the nickel rhodium tantalum oxide NiRhTaO₆ (P4₂nm, #102) (temp. 300 K) was studied in r2SCAN+U, where its median free path (heat carriers) equals 68 nm, its median speed (heat carriers) equals 3.4 km/s and its median lifetime (heat carriers) equals 18 ps.
Within r²SCAN, intermetallic MgAg₂Ga₆ (P6/mmm, #191) is found to have an interband ε2 (3 eV) of 6.9 and an interband ε2 (5 eV) of 2.8.